## PtSi2As2 (space group Cc)
r2SCAN+rVV10 results
net magnetic moment: 0.00 μB/formula unit